DFT results

Formula  Space group  Theory  Remark  Result
MnCoNiAu6  Cm, no. 8  r2SCAN+rVV10  another spin order may be lower  total magnetic moment per formula unit 6.76 μB
Sb2Se5  Cc  r2SCAN+rVV10  -  total spin moment 0.00 μB per formula unit
Ru3Pb2Se2  R-3m, no. 166  DFT (r2SCAN)  another spin order may be lower  net moment per formula unit 1.94 μB
ZnCo2MnO4  Pm, no. 6  r2SCAN+U  -  total magnetic moment 1.00 μB per formula unit